Calculated properties

isotropic Eliashberg theory in r2SCAN run on Ru5CuAl6 in P-3m1, spin-orbit: if heavy finished: superconducting temperature by isotropic Eliashberg theory in r2SCAN, with any correction for spin-orbit coupling = 0.0 K
isotropic Eliashberg theory in r2SCAN run on CoCu5AgBe3 in P4mm, spin-orbit: if heavy finished: superconducting temperature by isotropic Eliashberg theory in r2SCAN, with any correction for spin-orbit coupling = 0.0 K